First-principles data

1. KTaTe2 in P63/mmc, temperature: 300, doping: 19: r2SCAN calculated band gap of the bands used, negative for an overlap 0.79 eV